Computed values

Li2BaTe2 (space group P-3m1) / r2SCAN+rVV10 / K0: 29 GPa
LaCuOS(001) [P4/nmm] grown on C(100) [Fd-3m] / r2SCAN+rVV10 / shortest interatomic distance across the interface: 1.89 Å
As1 Cs4 F1 (space group C2/c) / r2SCAN+rVV10 / splitting of the top two valence bands: 0.00 eV
Ba2Cu3S5 (space group Cmmm) / r²SCAN / frequency of the lowest Γ-point optical mode (negative values denote imaginary frequencies): 33.23 cm⁻¹